Calculated properties

compound; space group; functional; result
C₁₄H₁₉NO₄S; P2₁, No. 4; r²SCAN+rVV10; "electron density of states mass 4.8 m_e; effective density of conduction states at 300 K 2.6e+20 per cm³; distance to the next conduction band 0.00 eV; hole mass 9.1 m_e; hole density of states mass 12 m_e; effective density of valence states at 300 K 9.9e+20 per cm³"
Cs₂N₂Te; R3̄m, No. 166; r²SCAN+rVV10; "electron density of states mass 2.6 m_e; effective density of conduction states at 300 K 1e+20 per cm³; distance to the next conduction band 0.00 eV; hole mass 2.0 m_e; hole density of states mass 5.3 m_e; effective density of valence states at 300 K 3.1e+20 per cm³"
(NO2)TaF6; Cmmm; r²SCAN+rVV10; "electron density of states mass 9.9 m_e; effective density of conduction states at 300 K 7.8e+20 per cm³; distance to the next conduction band 0.03 eV; hole mass 10 m_e; hole density of states mass 21 m_e; effective density of valence states at 300 K 2.5e+21 per cm³"
AlCr₂S₆V; R3, No. 146; DFT-r2SCAN; "electron density of states mass 3.2 m_e; effective density of conduction states at 300 K 1.4e+20 per cm³; distance to the next conduction band of its spin 0.40 eV; distance to the conduction bottom of the other spin 0.62 eV; hole mass 2.5 m_e; hole density of states mass 6.0 m_e"
BaCoO₈P₂; C2/m, No. 12; r²SCAN+U; "electron density of states mass 6.8 m_e; effective density of conduction states at 300 K 4.5e+20 per cm³; distance to the next conduction band of its spin 0.59 eV; hole mass 2.3 m_e; hole density of states mass 2.9 m_e; effective density of valence states at 300 K 1.3e+20 per cm³"
Cs₂F₈U; Imm2, No. 44; DFT-r2SCAN; "electron density of states mass 33 m_e; effective density of conduction states at 300 K 4.8e+21 per cm³; distance to the next conduction band 0.03 eV; hole mass 45 m_e; hole density of states mass 26 m_e; effective density of valence states at 300 K 3.4e+21 per cm³"
elpasolite-type CrF₆H₈N₂Na; -; r²SCAN+U; "electron density of states mass 4.2 m_e; effective density of conduction states at 300 K 2.1e+20 per cm³; distance to the next conduction band of its spin 0.17 eV; distance to the conduction bottom of the other spin 0.81 eV; hole mass 24 m_e; hole density of states mass 26 m_e"
Gd3BiO3; C2/m; DFT-r2SCAN; "electron density of states mass 3.2 m_e; effective density of conduction states at 300 K 1.5e+20 per cm³; distance to the next conduction band of its spin 0.03 eV; hole mass 0.34 m_e; hole density of states mass 1.6 m_e; effective density of valence states at 300 K 5.2e+19 per cm³"
CsKS₃Sn; C2/m, No. 12; r²SCAN+rVV10; "electron density of states mass 1.1 m_e; effective density of conduction states at 300 K 3e+19 per cm³; distance to the next conduction band 0.10 eV; hole mass 2.4 m_e; hole density of states mass 4.0 m_e; effective density of valence states at 300 K 2e+20 per cm³"
Mn2HfF8; C2/m; r²SCAN+U; "electron density of states mass 0.62 m_e; effective density of conduction states at 300 K 1.2e+19 per cm³; distance to the next conduction band of its spin 0.56 eV; hole mass 46 m_e; hole density of states mass 21 m_e; effective density of valence states at 300 K 2.4e+21 per cm³"
C₁₂H₁₄Br₂N₂O₄Zn; P1̄, No. 2; r²SCAN+rVV10; "electron density of states mass 10 m_e; effective density of conduction states at 300 K 8.5e+20 per cm³; distance to the next conduction band 0.07 eV; hole mass 11 m_e; hole density of states mass 14 m_e; effective density of valence states at 300 K 1.4e+21 per cm³"
BiCl₂Zr; P1̄, No. 2; r²SCAN+rVV10; "electron density of states mass 1.6 m_e; effective density of conduction states at 300 K 5.1e+19 per cm³; distance to the next conduction band 0.27 eV; hole mass 0.93 m_e; hole density of states mass 3.5 m_e; effective density of valence states at 300 K 1.6e+20 per cm³"
LaMnN₄Sr; P2₁/m, No. 11; DFT-r2SCAN; "electron density of states mass 2.8 m_e; effective density of conduction states at 300 K 1.2e+20 per cm³; distance to the next conduction band 0.45 eV; hole mass 3.8 m_e; hole density of states mass 8.2 m_e; effective density of valence states at 300 K 5.9e+20 per cm³"
MgBeSe2; Cm; DFT-r2SCAN; "electron density of states mass 0.97 m_e; effective density of conduction states at 300 K 2.4e+19 per cm³; distance to the next conduction band 0.79 eV; hole mass 0.73 m_e; hole density of states mass 1.5 m_e; effective density of valence states at 300 K 4.7e+19 per cm³"
C₁₂H₁₄N₂O₇S; P1̄, No. 2; r²SCAN+rVV10; "electron density of states mass 21 m_e; effective density of conduction states at 300 K 2.3e+21 per cm³; distance to the next conduction band 0.17 eV; hole mass 3.3 m_e; hole density of states mass 7.1 m_e; effective density of valence states at 300 K 4.7e+20 per cm³"
Be₃Se₄Zn; P4̄3m, No. 215; DFT-r2SCAN; "electron density of states mass 1.0 m_e; effective density of conduction states at 300 K 2.5e+19 per cm³; distance to the next conduction band 0.00 eV; hole mass 0.66 m_e; hole density of states mass 2.2 m_e; effective density of valence states at 300 K 8.2e+19 per cm³"